compound	symmetry	system	theory	remark	result
bytízite (Cu3SbSe3)	-	-	r2SCAN	-	one-dimensional rms displacement of Cu atoms at 298 K 0.160 Å; one-dimensional rms displacement of Sb atoms at 298 K 0.123 Å; one-dimensional rms displacement of Se atoms at 298 K 0.114 Å
Fe3 Ir1	Immm, No. 71	-	r2SCAN	-	average net Bader charge per Fe atom 0.36 e; average net Bader charge per Ir atom -1.09 e
Ba1 Sr1 Te2	R-3m, No. 166	electron carriers	HSE06 with spin–orbit coupling	-	Seebeck coefficient (1e+18 cm⁻³ doping, 900 K) -626 μV K⁻¹; Seebeck coefficient (1e+19 cm⁻³ doping, 900 K) -428 μV K⁻¹; Seebeck coefficient (1e+20 cm⁻³ doping, 900 K) -236 μV K⁻¹; Seebeck coefficient (1e+21 cm⁻³ doping, 900 K) -84 μV K⁻¹
RbBaInP2	C2/m	-	HSE06	-	computed band gap 1.02 eV
C1 Fe2 Ge1 Lu1	Cmcm, No. 63	double counting: fixed, bands: pbesol, kelvin: 600	PBEsol+DMFT at 600 K with a fixed double counting	-	magnetic-ion share of the DMFT DOS at the gap edge where that share is smaller (0 if gapless or if a wide band sets the gap) 0.00 %
Al2 B1	P6_3/mmc, No. 194	-	PET-OMAD-S (machine-learned potential)	doubtful: it includes the strain energy of another functional's geometry	ΔEf 0.26 eV/atom
Hf2 S6 Ti1	C2/m, No. 12	interstitial Ti, in the growth limit that most favours this defect	r²SCAN+rVV10 with HSE06 band edges	further charges may be stable	formation energy at the VBM for charge state +4 -4.84 eV; formation energy at the VBM for charge state +3 -3.61 eV; formation energy at the VBM for charge state +2 -2.34 eV; formation energy at the VBM for charge state +1 -1.05 eV; formation energy at the VBM for charge state 0 0.25 eV
Am6 O12 Sc1	R-3, No. 148	-	r2SCAN	-	elastic stiffness constant C11 240 GPa; elastic stiffness constant C12 121 GPa; elastic stiffness constant C13 111 GPa; elastic stiffness constant C33 265 GPa; elastic stiffness constant C44 64.7 GPa; elastic stiffness constant C14 -2.8 GPa
RhZnSn	F-43m	-	HSE06	without LO-TO splitting	highest-frequency Γ mode without LO–TO splitting 189 cm^-1
La1 Mg4 Y1	F-43m, No. 216	-	r²SCAN with the coupling to phonons	-	r2SCAN Sommerfeld coefficient 29.80 mJ/(mol K²)
NASICON-type CdZr4(PO4)6	-	-	r2SCAN	-	elastic stiffness constant C15 -0.3 GPa
Mg6 Ni6 Y1	Immm, No. 71	-	r2SCAN	-	ε2^inter(3 eV) 14; ε2^inter(5 eV) 4.1
V4AuAlC2	P-6m2	-	r2SCAN	-	V/N 12.1 Å^3/atom
hexagonal MoS2 (0001) grown on orthorhombic PtF4 (010), fit 2	-	-	r²SCAN+rVV10	-	separation work 0.510 J m-2; minimum interfacial distance 2.73 Å; interface dipole potential step ΔV -3.69 eV
BiPS4	Ibca	S on Bi's site, site 8e at 0 0.25 0.11	DD-RSH-CAM	-	(+1/-1) charge transition level above the VBM 0.87 eV; (+1/-1) charge transition level below the CBM 1.65 eV
cubic LaMg3 (100)/monoclinic ZnWO4 (110)	-	-	r²SCAN+rVV10 with HSE06 band edges	this method failed a lab check: a barrier's change between two metals on one substrate	electron Schottky barrier 0.50 eV; hole Schottky barrier 3.85 eV